Calculated properties

Calculations on MoC2 (space group P6222) with PET-MAD-S 1.6 (machine-learned potential) yield a unit cell volume of 79.72 Å³, a number of formula units Z of 3 and a volume per atom of 8.857 Å³.
With HSE, we obtain for monoclinic Ag1 Cu1 O3 Sb1 (space group Pc, No. 7) a volume of the conventional unit cell (24 atoms) of 327.2 Å³ and a volume per atom of 13.63 Å³.
Calculations on orthorhombic Mg4 S1 Te3 (space group Pmn21, No. 31) with TPSS yield a cell volume V (16 atoms) of 497.5 Å³.
Calculations on hexagonal Hf2 N1 Sc1 (space group P63/mmc, No. 194) with MACE-MPA-0 (machine-learned potential) yield a volume of the unit cell (8 atoms) of 139.0 Å³.